Calculated properties

TaNb6Al [Pm-3] | r²SCAN | magnetic moment 0.00 μB/formula unit
Cs2KTa(O2)4 [I-42m] | r²SCAN | magnetic moment 0.00 μB/formula unit
CaO3 [Aea2] | HSE | magnetic moment 0.00 μB/formula unit
RbK2Na6Bi3 [P-3m1] | r2SCAN+rVV10 | magnetic moment 0.00 μB/formula unit
La6Ge3N2 [I4/mmm] | r²SCAN | magnetic moment 0.00 μB/formula unit
Fe4CoGa2 [R-3m] | GGA-PBEsol | magnetic moment 8.58 μB/formula unit
CrGa2Se4 [P-3m1] | r²SCAN | magnetic moment 3.88 μB/formula unit
BaRuGeO6 [P312] | vdW-DF-C09 | magnetic moment 0.00 μB/formula unit